With r2SCAN with the coupling to phonons, we obtain for N₃ScTi₂ [Immm] a linear specific heat coefficient at the r2SCAN level of 7.39 mJ/(mol K²). Calculations on Pt₂ScSi [Cmcm] with r2SCAN with the coupling to phonons yield a linear specific heat coefficient at the r2SCAN level of 3.00 mJ/(mol K²). Calculations on GeNbZr [I4/mmm] with r2SCAN with the coupling to phonons yield a linear specific heat coefficient at the r2SCAN level of 4.49 mJ/(mol K²). With r2SCAN with the coupling to phonons, we obtain for NTi₂Zn [Cmcm] a linear specific heat coefficient at the r2SCAN level of 6.61 mJ/(mol K²). With r2SCAN with the coupling to phonons, we obtain for PbSn₂Sr [R-3m] a linear specific heat coefficient at the r2SCAN level of 7.49 mJ/(mol K²).